1. NaMnHTe (P-6m2): r²SCAN+rVV10 net magnetic moment 0.00 μB/formula unit
2. CuBe2BS4 (I-4): HSE net magnetic moment 0.00 μB/formula unit
3. Ni12LiAl3 (P4/mmm): GGA-PBEsol (remark: another spin order may be lower) net magnetic moment 3.87 μB/formula unit
4. NaFeH3 (P63/mmc): HSE (remark: doubtful: the run may have ended in a false, metastable or unconverged electronic or spin state; another spin order may be lower) net magnetic moment 2.26 μB/formula unit
5. SrCaMnBiO6 (Cm): TASK (remark: another spin order may be lower) net magnetic moment 3.62 μB/formula unit
6. BeGeB2P4 (I-4): r²SCAN net magnetic moment 0.00 μB/formula unit
7. Co3Pd (P63/mmc): r²SCAN net magnetic moment 5.98 μB/formula unit
8. In2V2O3S3 (C2): vdW-DF-C09 (remark: another spin order may be lower) net magnetic moment 3.83 μB/formula unit